Computed values

r²SCAN+rVV10 with HSE06 band edges predicts that P(Se) in 2H ε-GaSe (site 2i at 2/3 1/3 0.15) has an acceptor ionization energy (0/-) of 0.06 eV and an E_CBM - E(0/-) of 1.78 eV.
r²SCAN+rVV10 with HSE06 band edges gives Eu(Hg) in BaHgSe2 (Pmc21) (site 2b at 0.5 0.14 0.51) an E(+/0) - E_VBM of 0.60 eV and a donor ionization energy (+/0) of 0.96 eV.
HSE06 predicts that V(O) in 3R-LaCuO2 (remark: further charges may be stable) has an E(2+/+) - E_VBM of 1.35 eV, an E_CBM - E(2+/+) of 2.52 eV, an E(+/0) - E_VBM of 1.74 eV and a donor ionization energy (+/0) of 2.13 eV.
r²SCAN+rVV10 with HSE06 band edges gives N(Se) in CaCdSn2Se4 (P2/m) (site 2m at 0.26 0 0.76) an acceptor ionization energy (0/-) of 0.00 eV and an E_CBM - E(0/-) of 0.27 eV.